Zn₂AuAl intermetallic (P4/mmm) / GGA-PBEsol / volume of the unit cell (4 atoms) 61.34 Å³
Au3Ag2CuIn2 (Cm) / r²SCAN / volume of the unit cell (Z = 2) 291.9 Å³
yttrium aluminum silicide (YAlSi) (I4₁md) / GGA-PBEsol / cell volume 237.7 Å³ / number of formula units Z 4
Mg₆S₂Se₃Te (P3m1) / LDA / cell volume (12 atoms) 301.6 Å³ / volume per atom 25.13 Å³
SnSiO2F4 (Cmme) / r2SCAN+rVV10 / cell volume (32 atoms) 611.5 Å³
ordered Mg₀.₅Hg₀.₅SnP₂ (I4̄) / r2SCAN+rVV10 / volume of the unit cell 399.0 Å³ / number of atoms in the cell 16
ordered NaTa₀.₅Nb₀.₅O₃ (Fm3̄m) / GGA-PBEsol / volume of the unit cell 491.5 Å³ / number of atoms in the cell 40
selenium oxydibromide (P1̄) / r2SCAN+D4 / cell volume (Z = 2) 222.5 Å³